According to DFT-HSE06, TiCu2BaS4 in I222 (at 1.5 GPa) has a longest distance from S to its first shell of neighbours of 2.259 Å and a change in volume of -4.311 %.